Simulation summary

Ba₂CaB₂S₆ (space group C2/m, monoclinic) was studied in hybrid DFT (HSE06), where its unit cell volume equals 532.8 Å³ and its number of formula units Z equals 2.